LDA run on ZnSbAsO (space group No. 129) finished: unit-cell volume (8 atoms) = 132.3 Å³, volume per atom = 16.54 Å³
GGA-PBE run on TaYO4 (space group No. 115) finished: volume of the unit cell = 69.47 Å³, number of formula units Z = 1, volume per atom = 11.58 Å³
PET-MAD-S 1.6 (machine-learned potential) run on CuSn4 (space group Ccce) (remark: doubtful) finished: volume of the unit cell = 498.6 Å³, number of atoms in the cell = 20
PET-OMat-S (machine-learned potential) run on Pd4N (space group Pm-3m) finished: volume of the conventional unit cell = 69.91 Å³, number of atoms in the cell = 5, volume per atom = 13.98 Å³
r²SCAN run on SnAu7 (space group No. 225) finished: unit-cell volume (32 atoms) = 581.9 Å³
GGA-PBEsol run on In2ScYN4 (space group No. 10) finished: volume of the unit cell (8 atoms) = 100.9 Å³
BEEF-vdW run on In3ZnHf4 (space group No. 139) finished: unit-cell volume = 336.0 Å³, number of atoms in the cell = 16, volume per atom = 21.00 Å³
HSE run on CuAg5 (space group No. 123) finished: unit cell volume (6 atoms) = 100.7 Å³
GGA-PBEsol run on LiIO3 (space group No. 173) finished: unit cell volume (Z = 2) = 129.1 Å³
B3LYP run on α-BeBr2 (remark: it relaxed far from the starting structure) finished: cell volume = 962.4 Å³, number of formula units Z = 4, volume per atom = 80.20 Å³
r²SCAN run on MgNa2Cl4 (space group No. 55) finished: unit-cell volume = 310.7 Å³, number of formula units Z = 2
HSE run on SnCa3Si2O9 (space group No. 14) finished: unit-cell volume (60 atoms) = 772.2 Å³, volume per atom = 12.87 Å³